Computed values

Compound & Symmetry & Method & Result \\
\hline
ordered Cd$_{0.2}$Zn$_{0.8}$Se & I4/mmm & r²SCAN & unit cell volume 395.5 Å³; number of atoms in the cell 20 \\
AlIn$_{2}$N$_{3}$ (aluminum indium nitride) & P-3m1 & LDA & cell volume 65.37 Å³; number of atoms in the cell 6 \\
La$_{6}$MgGe$_{2}$ (lanthanum magnesium germanide) & Immm & r²SCAN & unit cell volume 1172 Å³; number of formula units Z 4; volume per atom 32.55 Å³ \\
CdHgS$_{2}$ (cadmium mercury sulfide) & P-4m2 & GGA-PBE & cell volume V 106.2 Å³; number of formula units Z 1 \\